r²SCAN predicts that La₂Bi₂Ti₃O₁₂ (Fmm2) has a B0 of 99 GPa.
r²SCAN+rVV10 predicts that the LiPtIn₂(331) surface (Fm3̄m) (remark: perhaps lowered by a distortion) has an E_surf of 1.0 J/m^2.
a learned potential, on slabs that it relaxed and DFT didn't gives Fe₂Co₂Al₇ (C2/m) an average surface energy of the equilibrium crystal shape from slabs relaxed with a machine-learned potential rather than DFT of 2.02 J/m^2, a surface area share of the dominant form in the equilibrium morphology (slabs relaxed by ML potential, not DFT) of 15 %, a Wulff shape flatness (MLIP-relaxed slabs, no DFT relaxation) of 1.03, an elongation of the Wulff construction from slabs optimized with a machine learning interatomic potential but not with DFT of 1.116 and an ECS sphericity from MLFF-relaxed slabs without DFT relaxation of 0.97.
r²SCAN+rVV10 shifted to the HSE06 gap predicts that K₂ScNpS₄ (P2/m) has a static index of refraction (electronic only) of 2.45, an optical permittivity ε_opt of 5.99, a real part of the complex refractive index at 589 nm of 2.86, a Δn(λ → ∞) of 0.541, a birefringence (λ = 589 nm) of 1.018 and a direct-transition absorption onset at α = 1 × 10⁴ cm⁻¹ of 1.26 eV.
HSE06 predicts that C₁₆H₁₃NO₃S (P1̄) has a calculated minimum direct band gap of 3.98 eV and a calculated band gap with SOC of 3.98 eV.
r²SCAN gives Ba4SrHf5O15 (R-3m) (remark: has imaginary modes) an optical permittivity ε_opt of 4.28, a RI of 2.07, a linear birefringence of 0.001, a below-bandgap Fresnel reflectance of 0.121, an electronic polarizability αe of 45.1 Å³ per formula unit and a frequency of the highest polar LO mode of 825 1/cm.
r²SCAN+rVV10 shifted to the HSE06 gap predicts that C8H16CuN4O2 (P-1) has a static index of refraction (electronic only) of 1.63, an optical permittivity ε_opt of 2.66, a real part of the complex refractive index at 589 nm of 1.65, a Δn(λ → ∞) of 0.241, a birefringence (λ = 589 nm) of 0.265 and a νd of 38.
r²SCAN0 gives Ba₃Sc₄O₉ (R3̄m) a calculated minimum direct band gap of 6.35 eV, a D_calc of 5.37 g/cm^3 and a decomposition energy ΔEd (compound minus competing phases) of -17 meV atom⁻¹.